First-principles data

## Cr2Fe3Ge2 [R3m]
HSE results
calculated band gap: 0.0 eV

## C₁₂H₁₆CoN₆O₂S₂ [P1̄]
HSE results
calculated band gap: 3.0 eV

## CsH₅N₂ [Pnma]
HSE results
calculated band gap: 3.9 eV

## PdSr [R3̄m], keeping the SrCu lattice
vdW-DF3-opt2 results
calculated band gap: 0.0 eV

## HfO₉Se₃ [Cc]
HSE results
calculated band gap: 5.4 eV

## CeCl₂NdO₂ [P4mm]
HSE results
remark: 4f levels left out
calculated band gap: 3.4 eV

## Hg₃O₇S₂ [P1]
HSE results
calculated band gap: 3.3 eV

## Ti6ZnSi [Pm-3]
PBEsol+DMFT results
calculated band gap: 0.0 eV

## Cu₂In₃La₃ [C2/m]
r²SCAN results
calculated band gap: 0.0 eV

## SrTl3 [Pm-3m], (111) surface, 8.4 Å film
HSE results
calculated band gap: 0.0 eV

## CuO₂V [P6₃/mmc]
HSE results
remark: doubtful: the result may owe much to the strain of another method's geometry
calculated band gap: 0.0 eV

## GaInO₆W [P3̄1c], ε_[0001] = -1.5%, uniaxial
B3PW91 results
calculated band gap: 4.4 eV